Calculated properties

According to r²SCAN, a (100)-oriented Co7Al12 surface in P-1 (top layer Co, then 2 Al) has a mean in-plane tensile surface stress of 2.0 N/m.
According to r²SCAN, a (101)-oriented LaScGe surface in I4/mmm (top layer a half layer of Sc, then La) has a mean in-plane tensile surface stress of 1.3 N/m.
At the r2SCAN+rVV10 level, the (1-11) surface of C4H8Li2O8 in P-1 (ending in H (out of C2H3) over HO, HO, O, C2H2 (out of C2H3) and H) shows a mean in-plane tensile surface stress of 0.2 N/m.
At the r²SCAN level, the (02-21) surface of ZnP2N4 in R-3 (ending in P over N, P and ZnN3) shows a mean in-plane tensile surface stress of 0.9 N/m.
At the r²SCAN level, a (103)-oriented anti-ThCr2Si2-type Gd2BiO2 surface (top layer O, then Gd2Bi) shows a mean in-plane tensile surface stress of 1.5 N/m.
At the r²SCAN level, a (001)-oriented NaSrBO3 surface in P21/c (top layer Na, then O) shows a mean in-plane tensile surface stress of -0.3 N/m.
At the r2SCAN+rVV10 level, the (011) surface of C24H32CuN4O6 in P-1 (ending in H (out of 3 H) over 2 H (out of 3 H) and 2 H) shows a mean in-plane tensile surface stress of 0.2 N/m.
At the r²SCAN level, the (001) surface of Cs2Na3TlO4 in P21/c (ending in Na over Na and O) shows a mean in-plane tensile surface stress of 0.6 N/m.
According to r2SCAN+rVV10, the (130) surface of HfS3 in Cmcm (ending in S over S and HfS) has a mean in-plane tensile surface stress of 0.4 N/m.
According to r²SCAN, the (111) surface of Fe3Ir in Fm-3m (ending in half a plane of Fe over Fe and Ir) has a mean in-plane tensile surface stress of 0.6 N/m.
At the r²SCAN level, the (100) surface of BaNiZrS3 in Cmcm (ending in BaNiZrS3 over BaNiZrS3) shows a mean in-plane tensile surface stress of 0.8 N/m.
According to r²SCAN, the (110) surface of Sm5Ir2 in C2/c (ending in Sm over Ir) has a mean in-plane tensile surface stress of 0.6 N/m.
According to r²SCAN, the (112) surface of ZnSO4 in Cmcm (ending in O over O and O) has a mean in-plane tensile surface stress of 0.4 N/m.
According to r²SCAN, the (10-10) surface of Y3Mg3Ir2Pd in P-62m (ending in Y over Ir) has a mean in-plane tensile surface stress of 0.4 N/m.
According to r²SCAN, the (01-12) surface of HgIn in R-3m (ending in HgIn over HgIn) has a mean in-plane tensile surface stress of 0.8 N/m.
At the r²SCAN level, a (001)-oriented TaWB surface in Cmcm (top layer a half layer of TaWB, then TaWB) shows a mean in-plane tensile surface stress of 3.6 N/m.